First-principles data

Zr on Tm's site in RbTmO2 (R-3m) was studied in r2SCAN with HSE06 band edges (remark: further charges may be stable), where its number of unpaired electrons outside 4f shells in charge state +1 equals 0.00 and its number of unpaired electrons outside 4f shells in charge state 0 equals 1.